Crystal & Symmetry & Functional & Result \\
\hline
SrAl2Si2 & P-3m1, trigonal & vdW-DF-C09 & unit cell volume 111.9 Å³; number of formula units Z 1 \\
Pb3SnSe3S & Cm, monoclinic & PET-OMat-S (machine-learned potential) & unit cell volume (Z = 2) 460.3 Å³; volume per atom 28.77 Å³ \\
Zr4PSe5 & C2/m, monoclinic & r²SCAN+rVV10 & unit cell volume 457.6 Å³; number of formula units Z 2; volume per atom 22.88 Å³ \\
zinc oxide & P63mc, hexagonal & r²SCAN & unit cell volume (8 atoms) 95.06 Å³ \\
Mn2PdCl8 & C2/m & r²SCAN+U+rVV10 & unit cell volume (22 atoms) 572.4 Å³ \\
AlNb2 & P63/mmc, hexagonal & PBEsol & unit cell volume 100.9 Å³; number of formula units Z 2; volume per atom 16.81 Å³ \\
hcp scandium & - & LDA & unit cell volume (2 atoms) 45.05 Å³ \\
Cs3ScGe3Cl12 & R3m, rhombohedral & r²SCAN+rVV10 & unit cell volume (hexagonal axes, Z = 3) 1793 Å³ \\
AgAu3Ge & C2/c & HSE06 & unit cell volume 353.8 Å³; number of atoms in the cell 20 \\
ordered Sr0.5Ca0.5Se2 & Imma, orthorhombic & PBEsol & unit cell volume 1317 Å³; number of atoms in the cell 48; volume per atom 27.44 Å³ \\
ordered Mg0.75Cd0.25Te & P-43m, cubic & r²SCAN & unit cell volume 273.1 Å³; number of atoms in the cell 8; volume per atom 34.14 Å³ \\
TiNbW2N4 & Pmm2, orthorhombic & MACE-MPA-0 (machine-learned potential) & unit cell volume (Z = 1) 80.32 Å³ \\